Calculated properties

| Compound | Space group | Case | Functional | Linear specific heat coefficient γ [mJ/(mol K²)] | measured |
|---|---|---|---|---|---|
| monoclinic C8H5NiS5 | P21 | - | PBEsol+DMFT | 18.03 | - |
| trigonal Cr4Co2CAs | P-3m1 | - | PBEsol+DMFT | 31.920 | - |
| tetragonal HfFe2B2 | I4/mmm | +1.5% biaxial strain parallel to (001), zero out-of-plane strain | PBEsol+DMFT | 29.615 | - |
| orthorhombic CoPt3Ni2Ta3 | Imm2 | - | PBEsol+DMFT | 39.924 | - |
| rhombohedral RhCoPt2 | R-3m | - | PBEsol+DMFT | 46.12 | - |
| hexagonal SrRhZn | P-6m2 | - | PBEsol+DMFT | 2.475 | - |
| Ta4Ru2CoCu | Amm2 | - | PBEsol+DMFT | 37.112 | - |
| tetragonal Ta3Cr | P4/mmm | - | PBEsol+DMFT | 14.320 | - |
| cubic NiCu | Pm-3m | fixed IrCu cell | PBEsol+DMFT | 26.70 | - |
| tetragonal Ni7Al | I4/mmm | under biaxial strain of -0.75% in the (100) plane | PBEsol+DMFT | 78.384 | - |
| manganese aluminum boride MAB phase (Mn2AlB2) | - | +2% axial strain along [001] at fixed cross-section | PBEsol+DMFT | 25.675 | - |
| monoclinic YMn3Ga9 | C2/m | [001] axis strained uniaxially by +1.5% | PBEsol+DMFT | 60.88 | - |
| tetragonal FeCo3Sn8 | P422 | - | PBEsol+DMFT | 25.48 | - |
| tetragonal HfTiSi | P4/nmm | - | PBEsol+DMFT | 5.235 | - |
| tetragonal Ca2Ti2As2OCl2 | I4/mmm | under biaxial strain of -1.5% in the (001) plane | PBEsol+DMFT | 12.132 | - |
| tetragonal CoRhNi10 | I4/mmm | under +2.25% shear between [001] and [110] | PBEsol+DMFT | 205.0 | - |
| RuCu4 | R-3m | - | PBEsol+DMFT | 10.390 | - |
| orthorhombic IrNiPd4 | Amm2 | - | PBEsol+DMFT | 20.160 | - |
| hexagonal Hf5MoN6 | P-62m | - | PBEsol+DMFT | 10.63 | - |
| MoCu3S4 | P-42m | - | PBEsol+DMFT | 17.544 | - |
| tetragonal PdRhAl4 | P4/mmm | SL with (m, n) = (1, 1) | PBEsol+DMFT | 6.108 | - |
| orthorhombic VSi2 (vanadium disilicide) | Cmcm | fixed TiSi2 cell | PBEsol+DMFT | 6.441 | unstrained VSi2 (P6222): Sommerfeld coefficient = 6.06 mJ/(mol K²) (low-temperature specific heat) |
| anti-CdI2-type dititanium oxide (Ti2O) | - | under +4.5% shear between [11-20] and [1-100] | PBEsol+DMFT | 3.165 | - |
| Mo2GaC | P-6m2 | - | PBEsol+DMFT | 5.568 | - |